First-principles data

With PBE, we obtain for Al2AsP (No. 115) a cell volume of 88.61 Å³, a number of formula units Z of 1 and a volume per atom of 22.15 Å³. Calculations on HfPd14Cu (P4/mmm) with r2SCAN yield a cell volume of 240.0 Å³ and a number of atoms in the cell of 16. Calculations on manganese gallium selenide (No. 82) with PBEsol yield a cell volume of 338.9 Å³, a number of formula units Z of 2 and a volume per atom of 24.21 Å³. With PET-OMat-S+D3(BJ) (machine-learned potential), we obtain for InGaSe2 (No. 164) a cell volume of 216.0 Å³, a number of formula units Z of 2 and a volume per atom of 27.00 Å³.